Calculated properties

| Compound | Space group | System | Method | Result |
|---|---|---|---|---|
| demicheleite-(Br) (BiSBr) | Pnma | biaxial ε_∥ = +2.4%, (010) plane | r²SCAN+D3(BJ) | longest Bi–neighbour distance in the first coordination sphere 3.025 Å; relative change in the (010) interplanar spacing -0.974 % |
| In7GaAs4Bi4 | Pm | -1% uniaxial strain along [010] | r2SCAN | longest Bi–neighbour distance in the first coordination sphere 2.928 Å; average Poisson strain 0.291 % |